Calculated properties

DFT (PBEsol) predicts that 2H-ZnS (initial structure: wurtzite) has an energy relative to zinc blende of 2.76 meV per atom.
PET-OMat-S (machine-learned potential) predicts that NaCl-type CdTe has an energy relative to zinc blende of 176.8 meV per atom.
GFN1-xTB (tight binding) gives wurtzite SiC an energy relative to zinc blende of 40.90 meV per atom.
DFT (PBEsol) predicts that wurtzite BP (No. 186) has an energy relative to zinc blende of 9.61 meV per atom.